{"compound": "Cu2HgBr2", "space_group": "I4/mmm", "method": "HSE06+D3", "volume of the unit cell [Å³]": 242.2, "number of formula units Z": 2}
{"compound": "half-Heusler PdMnSb", "method": "PBE", "unit-cell volume [Å³]": 240.4, "number of atoms in the cell": 12}
{"compound": "ZnPtTe2", "space_group": "P42/mmc", "method": "r2SCAN+rVV10", "conventional cell volume [Å³]": 216.4, "number of atoms in the cell": 8}
{"compound": "orthorhombic CaAg₇F₁₂", "space_group": "Immm, #71", "method": "r2SCAN", "volume of the unit cell (40 atoms) [Å³]": 610.4}